First-principles data

| formula | symmetry | case | theory | result |
|---|---|---|---|---|
| orthorhombic BiMnGaO5 | Pbam, orthorhombic | temperature: 300 | Boltzmann equation in PET-OMat, on a structure that the potential relaxed and DFT didn't | MLIP-predicted mean relative line width of the phonon modes at 300 K from the Peierls-Boltzmann equation 2.68 %; relative coherence contribution to the lattice thermal conductivity at 300 K (BTE, machine-learned potential) 17.06 %; proportion of heat-carrying phonon scattering due to 4-phonon interactions at 300 K (Peierls-Boltzmann equation, machine-learning force field) 7.5 %; phonon mean-free-path at a normalised accumulated thermal conductivity of 0.5 at 300 K (Peierls–Boltzmann equation, ML interatomic potential) 26.0 nm |
| Cs2KTlZr2Te6 | P21 | temperature: 300 | Boltzmann equation in PET-MAD, on a structure that the potential relaxed and DFT didn't | MLIP-predicted mean relative line width of the phonon modes at 300 K from the Peierls-Boltzmann equation 10.70 % |
| tetragonal TiGeO4 | I-4, tetragonal | temperature: 300 | Boltzmann equation in PET-MAD, on a structure that the potential relaxed and DFT didn't | MLIP-predicted mean relative line width of the phonon modes at 300 K from the Peierls-Boltzmann equation 11.49 % |